r²SCAN gives the Ta-Fe-Pd compound TaFe2Pd in P4/mmm, #123 a field gradient Vzz (Pd) of -3.10 ×10²¹ V/m², a field gradient's asymmetry (Pd) of 0.00, a quadrupole coupling size (Pd) of 49.5 MHz and a highest NQR line (Pd) of 14.9 MHz. SevenNet-0 (machine-learned potential) gives Li substituting for Cu in IrRhCuSi in F-43m (1 in 8) a substitution energy of -1.31 eV. r²SCAN gives Zn2GaO2N in Cmc21 (at 300 K) a frequency below which heat is carried in 100 nm grains (50%) of 98 cm-1 and a frequency below which heat is carried in 100 nm grains (90%) of 191 cm-1. r2SCAN with HSE06 band edges predicts that the point defect Cl_O in molybdenum trioxide (MoO3) in Pna21, #33 (crystallographic site 4a located at 0.2, 0.29, 0.46) (remark: further charges may be stable) has a unpaired electrons (charge +1) of 0.00 and a unpaired electrons (charge 0) of 1. r²SCAN gives fergusonite ytterbium niobate (at T = 300 K) a lattice thermal conductivity of 5.4 W/(m K), an isotopically pure lattice thermal conductivity of 5.4 W/(m K), a lattice thermal conductivity in 100 nm grains of 4.0 W/(m K), a lattice thermal diffusivity of 2.0 mm²/s, an isochoric heat capacity of 2.65 MJ/(m³ K) and a heat capacity weighted anharmonic linewidth percent of frequency of 2.3. r2SCAN+rVV10 predicts that CsMnThS3 in Cmcm has a nearest neighbours (Mn–S) of 2.38 Å, a nearest neighbours (Th–S) of 2.79 Å and a nearest neighbours (Cs–S) of 3.50 Å. HSE gives In2SbP in I-42d a theoretical least direct gap of 0.70 eV, a theoretical band gap with spin-orbit coupling of 0.58 eV, a density of 5.30 g/cm³ and an energy above competing phases of 27 meV/atom. r2SCAN+rVV10 predicts that amorphous Ti53Ta30Nb11Si6 oxide (remark: a learned potential made the glass) has a harmonic heat capacity (500 K) of 0.547 J/(g K) and a harmonic heat capacity (600 K) of 0.569 J/(g K). r2SCAN+U gives ZnCr2(PO4)2 in C2/c an electrons per atom (filled shells, O 2p) of 5.1 and a band centre from the valence band top (filled shells, O 2p) of -5.64 eV. GGA-PBEsol predicts that the Ba-Pt-In compound Ba2PtIn3 in Cm, #8 has a bulk modulus of 39 GPa. r2SCAN+rVV10 shifted to the HSE06 gap predicts that Cs3Li2Br3Cl2 in I4/mmm, #139 has an onset of direct absorption at 1 per μm of 5.86 eV, a theoretical onset above band gap of 0.11 eV, an onset of direct absorption at 10 per μm of 6.48 eV, a direct absorption at 589 nm of 0.00 per μm and an efficiency of an ideal solar cell 0.5 μm thick by direct absorption of 0.0 %. r2SCAN+rVV10 with HSE06 band edges gives a hexagonal CuAlO2(10-10)/cubic CaSe(100) stack a valence offset (film less substrate) of -0.718 eV and a conduction offset (film less substrate) of -0.0611 eV. r²SCAN predicts that Mn7Pd9 in I4/mmm has a theoretical band gap of 0.00 eV. r²SCAN predicts that Cu3Sc7Ge4W12S42 in P1, #1 has a theoretical band gap of 1.11 eV. r2SCAN + spin-orbit coupling predicts that electrons in Rb2Mg(H2P2O7)2·2H2O in P-1 has a Seebeck coefficient at 600 K (doping 1e+18 per cm³) of -498 μV/K, a Seebeck coefficient at 600 K (doping 1e+19 per cm³) of -302 μV/K and a Seebeck coefficient at 600 K (doping 1e+20 per cm³) of -127 μV/K. r²SCAN predicts that the thallium thorium uranium oxide Tl2ThU3O12 in R-3m, #166 has a volume of 20.7 Å³ per atom.